| crystal | space group | case | functional | remark | heat of solution from its element [eV] |
|---|---|---|---|---|---|
| eta-AuSn4 | Ccce | dilute Mg solute | r2SCAN meta-GGA | it replaces Sn; with a chemical potential of 0.0 eV for the replaced atom | -0.68 |
| L12 PtNi3 | Pm-3m, No. 221 | dilute Ti solute | r2SCAN meta-GGA | it replaces Ni; with a chemical potential of -0.05 eV for the replaced atom | -2.08 |
| Ti4CN3 | Pm-3m, No. 221 | dilute Y(Ti) center | r2SCAN meta-GGA | with a chemical potential of -2.13 eV for the replaced atom | -0.92 |
| FeDyC2 | Amm2, No. 38 | dilute O(C) center | r2SCAN meta-GGA | with a chemical potential of 0.0 eV for the replaced atom | -2.28 |
| CrB-type vanadium monoboride | - | dilute Mo solute | r2SCAN meta-GGA | it replaces V; with a chemical potential of -1.21 eV for the replaced atom | -0.49 |
| MnP-type palladium monogermanide | - | dilute As solute | r2SCAN meta-GGA | it replaces Ge; with a chemical potential of -0.11 eV for the replaced atom | 0.17 |
| fluorite-type CoSi2 | Fm-3m | dilute Sb solute | r2SCAN meta-GGA | it replaces Si; with a chemical potential of -0.25 eV for the replaced atom | 1.48 |
| Rh3LaSi2 | Imma, No. 74 | dilute Mg solute | r2SCAN meta-GGA | it replaces Si; with a chemical potential of -2.19 eV for the replaced atom | -0.45 |
| trigonal V6C5 | - | dilute Cu solute | r2SCAN meta-GGA | it replaces V; with a chemical potential of -1.21 eV for the replaced atom | 2.46 |
| Au4Rh3La2 | Fmmm, No. 69 | dilute Mn solute | r2SCAN meta-GGA | it replaces Rh; with a chemical potential of -0.08 eV for the replaced atom | -0.46 |
| Cu2Sb-type MnAlGe | P4/nmm | dilute V solute | r2SCAN meta-GGA | it replaces Mn; with a chemical potential of -0.49 eV for the replaced atom | -0.68 |